DFT results

Crystal & Space group & System & Method & Remark & Result \\
\hline
Sr$_2$PtAu & Amm2, orthorhombic & - & PBEsol & - & lowest optical phonon at the zone centre (negative if imaginary) 63.99 cm⁻¹ \\
BeZn$_2$Te$_3$ & P3m1, trigonal & - & LDA+U & - & lowest optical phonon at the zone centre (negative if imaginary) 40.52 cm⁻¹ \\
Ba$_2$Hg$_3$Ga & Pmm2, orthorhombic & same cell size and shape as Ba$_2$Ag$_3$Ga & PET-OMat-S (machine-learned potential) & - & lowest optical phonon at the zone centre (negative if imaginary) 37.62 cm⁻¹ \\
ordered W$_{0.5}$Mo$_{0.5}$S$_2$ & P$\bar{6}$m2, hexagonal & -1% uniaxial strain parallel to [11$\bar{2}$0] & BEEF-vdW & - & lowest optical phonon at the zone centre (negative if imaginary) 16.51 cm⁻¹ \\
NaSr$_2$LaS$_4$ & P2/m, monoclinic & - & PET-OMAD-S (machine-learned potential) & - & lowest optical phonon at the zone centre (negative if imaginary) 68.36 cm⁻¹ \\
corundum-type divanadium trioxide & R$\bar{3}$c, rhombohedral & - & r²SCAN & - & lowest optical phonon at the zone centre (negative if imaginary) 163.5 cm⁻¹ \\
Sr$_2$RhPtSi$_2$ & P$\bar{4}$m2, tetragonal & - & SevenNet-l3i5 (machine-learned potential) & doubtful: it relaxed to a cell whose proportions differ from the given one's by over 8% & lowest optical phonon at the zone centre (negative if imaginary) 66.98 cm⁻¹ \\
Rb$_2$SnF$_2$Cl$_4$ & C2/m, monoclinic & same cell size and shape as Rb$_2$GeF$_2$Cl$_4$ & PET-MAD-S 1.6 (machine-learned potential) & - & lowest optical phonon at the zone centre (negative if imaginary) -42.30 cm⁻¹ \\
CaAl$_2$B$_2$O$_7$ & R32, rhombohedral & - & PBEsol & - & lowest optical phonon at the zone centre (negative if imaginary) 39.18 cm⁻¹; mean electronic relative permittivity 2.531; long-wavelength refractive index (mean over directions) 1.591; birefringence (extraordinary less ordinary index) -0.077 \\
SnPAsO$_6$ & P312, trigonal & - & r²SCAN & - & lowest optical phonon at the zone centre (negative if imaginary) -41.14 cm⁻¹ \\
L12 VRh$_3$ & - & -1.2% uniaxial strain parallel to [001] & LDA & - & lowest optical phonon at the zone centre (negative if imaginary) 145.7 cm⁻¹ \\
ordered Ga$_{0.8}$Al$_{0.2}$N & I$\bar{4}$, tetragonal & - & PET-OMAD-S (machine-learned potential) & - & lowest optical phonon at the zone centre (negative if imaginary) 186.1 cm⁻¹ \\
CaYSn2 & Amm2 & - & PET-OMAD-S (machine-learned potential) & - & lowest optical phonon at the zone centre (negative if imaginary) 60.87 cm⁻¹ \\
CdSe & R3m & - & PET-MAD-S 1.6 (machine-learned potential) & - & lowest optical phonon at the zone centre (negative if imaginary) 25.80 cm⁻¹ \\
ilmenite-type calcium metastannate & - & -2% uniaxial strain parallel to [11$\bar{2}$0] & PBEsol & - & lowest optical phonon at the zone centre (negative if imaginary) 151.2 cm⁻¹ \\
ZnB2GeO6 & R-3 & - & HSE06 & - & lowest optical phonon at the zone centre (negative if imaginary) 168.7 cm⁻¹ \\